| Compound | Symmetry | System | Method | Result |
|---|---|---|---|---|
| TaOI<sub>2</sub> | No. 51 | temperature: 300 | r²SCAN+rVV10 | κ<sub>lat</sub> along the highest-conductivity axis (T = 300 K, r2SCAN+rVV10) 21.9 W/m-K; mean κ<sub>lat</sub> at 300 K with no phonon–isotope scattering (r2SCAN phonon BTE) 11.49 W/m-K; relative weight of four-phonon processes in the scattering of heat-conducting phonons at 300 K (r2SCAN Boltzmann transport) 9 %; phonon MFP at 50% of cumulative κ<sub>L</sub> at 300 K from the Boltzmann transport equation with r2SCAN 27.3 nm; κ<sub>L</sub> along a at 300 K (BTE, r2SCAN) 0.86 W/m-K; b-axis lattice thermal conductivity at 300 K from the Boltzmann transport equation with r2SCAN 21.87 W/m-K |
| HfPtSe<sub>2</sub>S<sub>2</sub> | No. 166 | temperature: 300 | r²SCAN+D4 | κ<sub>lat</sub> along the highest-conductivity axis (T = 300 K, r2SCAN+rVV10) 35.0 W/m-K; lowest directional κ<sub>L</sub> at 300 K (r2SCAN, phonon BTE) 0.73 W/m-K; lattice thermal conductivity anisotropy κ<sub>max</sub>/κ<sub>min</sub> at 300 K (dispersion-corrected r2SCAN) 47.8; mean κ<sub>lat</sub> at 300 K with no phonon–isotope scattering (r2SCAN phonon BTE) 24.68 W/m-K; r2SCAN+vdW average phonon linewidth-to-frequency ratio at 300 K 1.6 %; fraction of the phonon thermal conductivity carried by interband tunneling at 300 K (r2SCAN BTE) 0.0 % |